Simulation summary

CCSD(T) embedded in MP2 predicts that CF$_3$PH$_2$ adsorbed on a Ge–Ge dimer of the Ge(100) surface under +0.5% strain has a binding energy for nondissociative adsorption of 0.615 eV, a hydrogen transfer barrier of 0.562 eV, an E$_{bind}$ (dissociative adsorption) of 2.15 eV and an energy gain upon dissociation of 1.54 eV.